{"formula": "amorphous Ti38Si34Ge28 oxide", "xc": "r²SCAN", "remark": "a learned potential made the glass", "static dielectric constant": 7.969}